compound	space group	system	functional	remark	result
monoclinic Ga2S3	Cc	-	DFT-r2SCAN	-	lowest zone-center optical phonon frequency (negative if imaginary) 73.88 cm-1
NiB(010) (Cmcm)/Al2O3(100) (C2/m) stack	-	-	r2SCAN+rVV10 with HSE06 band edges	this method failed a lab check: a barrier's change between two metals on one substrate	barrier height Φ_Bn 2.63 eV; barrier height Φ_Bp 4.00 eV
Ba4La3F17	P1	Zr on La's site, site 1a at 0.2 0.89 0.35	r2SCAN with HSE06 band edges	-	emission FWHM at 300 K for hole capture in charge state 0 0.79 eV
Zr6NiSn2	No. 189	-	DFT-r2SCAN	-	density of states at the Fermi energy 0.82 per eV per atom
Na2NiSe2	No. 36	-	DFT-r2SCAN	-	hole eff. mass (a direction) 2.1 m₀; c-axis hole effective mass 2.5 m₀; hole effective mass along the b axis 3.4 m₀
SrMg3In2	P6/mmm	-	r2SCAN+rVV10	-	K_0 39 GPa
SrCr3Ti4O12	No. 204	-	r2SCAN+U	-	modulus of rigidity 119 GPa; Young's modulus 303 GPa; ν 0.27; density 4.91 g/cm³; modulus of hydrostatic compression 218 GPa; universal elastic anisotropy index 0.02
MgTiIn2	No. 123	-	DFT-r2SCAN	-	unscreened plasma energy of the conduction electrons 3.00 eV; unscreened plasma energy (minimum over polarisation directions) 2.45 eV; lowest plasmon energy ħω_pl 12.92 eV; solar absorptance of an opaque sample 44 %; visible light transmission (VLT) through a 10 nm film 17 %; spectral width of the indefinite-permittivity range 0.07 eV